crystal  space group  functional  result
rhombohedral BaMg2(PO4)2  R-3  r²SCAN  unit-cell volume (hexagonal axes) 471.1 Å³; number of formula units Z 3
orthorhombic MgZnSn2As4  Aem2  GGA-PBEsol  unit cell volume 844.7 Å³; number of formula units Z 4
monoclinic RbBr2  C2/m  r²SCAN  volume of the conventional unit cell (12 atoms) 495.3 Å³; volume per atom 41.28 Å³
tetragonal Be2AuInTe4  I-4  r²SCAN  cell volume 437.3 Å³; number of formula units Z 2
rhombohedral CsRhF6  R-3  GGA-PBEsol  volume of the conventional unit cell (hexagonal axes) 425.8 Å³; number of atoms in the cell 24
monoclinic CoPt2PdSi4  Pm  GGA-PBE  cell volume 114.6 Å³; number of atoms in the cell 8
orthorhombic lanthanum(III) oxide  Pnma  GGA-PBEsol  conventional cell volume 307.8 Å³; number of formula units Z 4; volume per atom 15.39 Å³
orthorhombic ordered Hf0.5Ti0.5PdW  Imm2  GGA-PBEsol  unit-cell volume (12 atoms) 200.7 Å³
Cs2MgSn3Se8  P212121  GGA-PBE  volume of the conventional unit cell (56 atoms) 2098 Å³; volume per atom 37.47 Å³
monoclinic Ni2Co3RuSi4  C2/m  GFN1-xTB (tight binding)  unit cell volume (40 atoms) 516.3 Å³
beta-ErH2  Fm-3m  r²SCAN  cell volume V 132.5 Å³; number of atoms in the cell 12
trigonal PtZnSn2  P-3m1  SevenNet-0 (machine-learned potential)  volume of the conventional unit cell 87.20 Å³; number of formula units Z 1
AuInS2  R-3m  HSE06  volume of the unit cell (hexagonal axes) 287.4 Å³; number of formula units Z 3
wurtzite cadmium(II) telluride  P63mc  PET-OMAD-S (machine-learned potential)  unit-cell volume 137.1 Å³; number of atoms in the cell 4; volume per atom 34.27 Å³
tetragonal Al2PSb  P-4m2  SevenNet-0 (machine-learned potential)  volume of the conventional unit cell 99.08 Å³; number of formula units Z 1
orthorhombic Ge2SiO6  Pmc21  r2SCAN+rVV10  cell volume V (Z = 2) 188.6 Å³
Ti6Mo2Cu3Ni  I4mm  HSEsol  cell volume V (Z = 2) 343.8 Å³; volume per atom 14.32 Å³
hexagonal ordered Si0.5Ge0.5  P63/mmc  RPBE  unit cell volume 74.96 Å³; number of atoms in the cell 4
tetragonal Ce4FeCo3Si4  P-42m  r²SCAN  unit cell volume (12 atoms) 222.7 Å³
orthorhombic TaRuRh2  Cmcm  SOGGA  unit-cell volume 226.2 Å³; number of formula units Z 4
orthorhombic Ti6ON2  Pnnm  r2SCAN+rVV10  volume of the unit cell (Z = 2) 218.5 Å³
tetragonal MgZn2O3  I-4m2  PET-OMat-S (machine-learned potential)  unit cell volume 148.1 Å³; number of atoms in the cell 12
tetragonal TiHfNiAu  P4mm  LAK  unit-cell volume (4 atoms) 68.23 Å³
tetragonal MnNi4  I4/m  r2SCAN+rVV10  unit cell volume (10 atoms) 109.9 Å³
monoclinic Pd2Cu5  C2/c  GGA-PBEsol  volume of the conventional unit cell (Z = 4) 348.5 Å³
fcc platinum  -  PW91  unit cell volume 62.66 Å³; number of atoms in the cell 4; volume per atom 15.66 Å³
NiAs-type AlAs  P63/mmc  AM05  cell volume V (4 atoms) 71.97 Å³
rhombohedral Mg5S6  R-3m  HSE06  unit-cell volume (hexagonal axes) 600.6 Å³; number of formula units Z 3
tetragonal In2AlP2As  I-4m2  PET-OMAD-S (machine-learned potential)  volume of the unit cell (Z = 2) 293.5 Å³
trigonal SrNiTeO6  P312  r2SCAN+U  cell volume 118.7 Å³; number of atoms in the cell 9
triclinic Tl3GeTe3  P-1  r²SCAN  volume of the conventional unit cell 994.8 Å³; number of atoms in the cell 28; volume per atom 35.53 Å³
Lu2Mg2O5  Cmcm  r²SCAN  cell volume V (Z = 4) 411.8 Å³